Calculated properties

[r²SCAN] LaMgSn [Pnma]: cell volume V (12 atoms) = 340.3 Å³, volume per atom = 28.36 Å³
[PBEsol] Au2PdBi intermetallic [No. 123]: cell volume V (4 atoms) = 75.27 Å³
[r²SCAN] Pb3Y4F18 (lead yttrium fluoride) [No. 114]: cell volume V = 683.5 Å³, number of atoms in the cell = 50, volume per atom = 13.67 Å³
[LDA] HgSe (mercury selenide) [No. 62]: cell volume V (8 atoms) = 200.0 Å³
[OFR2] TaPd2Zn [P4/mmm]: cell volume V (Z = 1) = 59.19 Å³
[r²SCAN] TiWN2 (titanium tungsten nitride) [No. 194]: cell volume V = 78.32 Å³, number of atoms in the cell = 8, volume per atom = 9.790 Å³
[PBE] SrSi(BO3)2 [No. 148]: cell volume V (hexagonal axes) = 314.1 Å³, number of formula units Z = 3
[PBEsol] Ta3MoW4B4 [Amm2]: cell volume V (Z = 2) = 301.5 Å³
[r²SCAN] Ca5Ni2Sb (calcium nickel antimonide) [No. 140]: cell volume V (32 atoms) = 864.6 Å³
[PBEsol] In5Sc3N8 (indium scandium nitride) [No. 35]: cell volume V (32 atoms) = 480.1 Å³
[r2SCAN+D3(BJ)] CS2 [Cmce]: cell volume V (12 atoms) = 306.5 Å³, volume per atom = 25.54 Å³
[PET-OMat-S (machine-learned potential)] NaMgSb (sodium magnesium antimonide) [No. 129]: cell volume V (Z = 2) = 167.7 Å³